First-principles data

DFT-r2SCAN gives Fe2CuAl2 (space group R-3m) an elastic constant (C11) of 280 GPa, an elastic constant (C12) of 99.6 GPa, an elastic constant (C13) of 64.1 GPa, an elastic constant (C33) of 282 GPa, an elastic constant (C44) of 60.5 GPa and an elastic constant (C14) of -54.6 GPa.

r²SCAN+SOC predicts that ZnMnIrO$_6$ (space group #163) has a magnetic anisotropy constant of 21.9 MJ/m³ and a magnetic anisotropy energy of 6.4 meV per magnetic atom.

DFT-PBEsol predicts that the Ni$_\text{Co}$ defect in ZrCo$_2$Zn (space group #225) (1 out of 16) has a substitution energy of -0.1 eV.

r²SCAN+rVV10 with HSE06 band edges gives R-3m RbHoS2(10-14) on R3m InGaZnO4(11-20) (remark: 4f levels left out) a valence offset (film less substrate) of 1.08 eV and a conduction offset (film less substrate) of 1.25 eV.

DFT-HSE06 predicts that Cl on O's site in Ba4Ta2O9 (space group P63/m) (site 12i at 0.11 0.36 0.61) (remark: further charges may be stable) has a transition level above valence band (+1/0) of 4.33 eV, a transition level below conduction band (+1/0) of 1.26 eV, a transition level above valence band (0/-1) of 4.87 eV and a transition level below conduction band (0/-1) of 0.72 eV.

r²SCAN+rVV10 gives ZrB$_{12}$(111) [Fm$\bar{3}$m] on top of Al$_4$C$_3$(0001) [R$\bar{3}$m] a shortest distance across of 1.75 Å and an interface dipole of 1.85 eV.

DFT-r2SCAN predicts that MgIrSn$_2$ (space group #63) has a shear modulus of 49.2 GPa, a Young's modulus of 128 GPa, a Poisson ratio of 0.30, a density of 9.24 g/cm³, a hydrostatic bulk modulus of 107 GPa and a universal anisotropy index of 0.44.

DFT-r2SCAN gives Ag$_2$GaAl$_2$ (space group #166) a resistivity times mean free path along worst axis of 14.2 ×10⁻¹⁶ Ω m².

DFT-r2SCAN gives Ca$_3$Cr$_2$O$_7$ (space group #36) a formation energy of -2.8 eV/atom.

r²SCAN+rVV10 with HSE06 band edges gives Im-3m Fe(100) on I4mm BaSrTi2O6(110) [perovskite (100)] (remark: this method failed a lab check: a barrier's change between two metals on one substrate) an electron barrier of 0.73 eV and a hole barrier of 2.57 eV.

DFT-r2SCAN gives a Sc$_5$Bi$_3$S(0001) slab (space group #193) (outermost layer Sc$_2$S, subsurface Sc$_3$Bi$_3$) a work function of 2.9 eV.

DFT-r2SCAN predicts that amorphous SiO$_2$-Al$_2$O$_3$-MgO (molar ratio 83.6:5.8:10.6) (remark: a learned potential made the glass) has a static dielectric constant of 4.635.

r²SCAN shifted to the HSE06 gap gives PuOF2 (space group C2/c) a refractive index at 589 nm (nearly perpendicular to the bc plane) of 1.74, a refractive index at 589 nm (along b) of 2.04 and a refractive index at 589 nm (at 6° from c) of 2.24.

DFT-PBEsol predicts that SrZnF4 (space group I41/a) (+1.5% biaxial strain in the (100) plane, other dimensions held) has an onset of strong absorption (10 per μm) of 6.093 eV, a reflectance at 589 nm of 4.493 %, a refractive index at 589 nm of 1.538, an extinction coefficient at 589 nm of 0.000, a refractive index at 193 nm of 1.725 and an extinction coefficient at 193 nm of 0.188. Experimentally, unstrained SrZnF4 (I41/a) has a refractive index of 1.455 (at 589 nm, mean index of uniaxial crystal).

rev-vdW-DF2 predicts that Pd$_2$RhSe$_4$ (space group #166) has a net magnetic moment of 0.0 μB/atom.

DFT-r2SCAN predicts that Hf$_2$Ti$_3$GeO$_{12}$ (space group #7) has a calculated band gap of 3.4 eV.

DFT-r2SCAN gives NbIr (space group P4/mmm) a reflectance (450 nm) of 61 %, a reflectance (550 nm) of 57 %, a reflectance (633 nm) of 52 % and a reflectance (650 nm) of 51 %.

DFT-HSE06 predicts that PdCuZnAl (space group #216) has a density of states within about 0.2 eV of the Fermi level of 0.229 states/eV per atom, a mean Fermi velocity of 14.00 10⁵ m/s, a shear modulus (Hill average) of 42.66 GPa, a Young's modulus (Hill average) of 115.9 GPa, an elastic constant C11 of 155.4 GPa and an elastic constant C12 of 126.3 GPa.

DFT-PBEsol gives Ga$_3$Al$_3$N$_4$Sb$_2$ (space group #156) a formation energy of -0.6 eV/atom.

r²SCAN+rVV10 gives C9H9N5O3 (space group Cc) an elastic constant (C11) of 21.1 GPa, an elastic constant (C12) of 17.4 GPa, an elastic constant (C13) of 10.2 GPa, an elastic constant (C22) of 28.7 GPa, an elastic constant (C23) of 15.4 GPa and an elastic constant (C33) of 31.5 GPa.

DFT-r2SCAN predicts that Co2HfSi (space group Cmcm) has an elastic constant (C44) of 115 GPa, an elastic constant (C55) of 141 GPa and an elastic constant (C66) of 154 GPa.

DFT-r2SCAN gives a cubic PrCu3Ru4O12(110) slab (space group Im-3) (terminated by half a plane of O, with 2 O and O beneath and, on the other side, terminated by half a plane of O, with O beneath) a mean surface energy of 1.56 J/m² and a mean tensile surface stress averaged over directions of 1.7 N/m.

r²SCAN+rVV10 predicts that a Zr$_3$N$_2$(11$\bar{2}$6) slab (space group #167) has a work function of 3.0 eV.

DFT-r2SCAN gives Ag$_{15}$P$_4$S$_{16}$Cl$_3$ (space group #220) an energy above hull of 3 meV/atom, a cohesive energy of 3.16 eV/atom and a density of 4.73 g/cm³.

DFT-r2SCAN predicts that Y2Ni3PtSi4 (space group P-4m2) has a volume of 15 Å³/atom.

r²SCAN+rVV10 predicts that BiScS$_2$ (space group #1) has an energy above hull of 54 meV/atom, a cohesive energy of 4.65 eV/atom, a density of 5.26 g/cm³ and a formation energy with spin-orbit coupling of -1.408 eV/atom.

DFT-HSE06 predicts that TlRhF$_6$ (space group #12) has a calculated band gap of 2.6 eV.

HSE06+SOC predicts that holes in SrMg$_2$O$_3$ (space group #71) has a highest power factor over relaxation time (with a coefficient of at least 100 microvolt per K, 300 K) of 4.8 ×10¹⁰ W/(m K² s).

DFT-r2SCAN predicts that Zn$_3$Al (space group #12) has a formation energy of 0.0 eV/atom.

DFT-r2SCAN predicts that BaPd$_3$Si (space group #74) has a unscreened plasma energy of free electrons of 3.43 eV, a least unscreened plasma energy over polarisations of 3.20 eV, a lowest plasmon of 11.00 eV, a sunlight absorbed by an opaque piece of 49 %, a daylight through a 10 nm film of 25 % and a width of hyperbolic range of 0.00 eV.

DFT-HSE06 gives the Ba$_\text{Cs}$ defect in Cs$_2$NaFeBr$_6$ (space group #139) (1 out of 6) (remark: not the ground state) a net spin moment of the cell of 14 μB and a largest spin moment on one atom of 4.036 μB.

DFT-r2SCAN predicts that Fe2Pd2Au (space group C2/m) has a states at the Fermi level per eV per atom of its element (Fe 3d) of 0.66, a states at the Fermi level per eV per atom of its element (Pd 4d) of 0.20 and a states at the Fermi level per eV per atom of its element (Au 5d) of 0.10.